GGA-PBEsol gives SnSiO4 (space group P2) a unit cell volume of 267.1 Å³, a number of formula units Z of 3 and a volume per atom of 14.84 Å³.
PET-OMAD-S (machine-learned potential) predicts that Li2Ba2Cd3Sn3 (space group Cm) has a unit cell volume of 529.2 Å³ and a number of formula units Z of 2.
r2SCAN+D3(BJ) gives C12H10Cl2CdN2O4 (space group P-1) a unit cell volume of 337.3 Å³ and a number of formula units Z of 1.
r2SCAN meta-GGA predicts that SrPt(BO3)2 (space group R-3) has a unit cell volume (hexagonal axes) of 345.9 Å³ and a number of formula units Z of 3.
GGA-PBE gives zirconium(IV) silicate (ZrSiO4) (space group F-43m) a unit cell volume of 569.6 Å³ and a number of atoms in the cell of 24.
r2SCAN+D3(BJ)-ATM gives lanthanum lutetium oxide (LaLuO3) (space group Pmn21) a unit cell volume (Z = 4) of 276.6 Å³ and a volume per atom of 13.83 Å³.
DFT-LDA predicts that NbIrZn (space group P-6m2) has a unit cell volume (Z = 1) of 43.81 Å³.
r2SCAN meta-GGA gives CoCuAl2 (space group I4/mmm) a unit cell volume (Z = 4) of 192.5 Å³.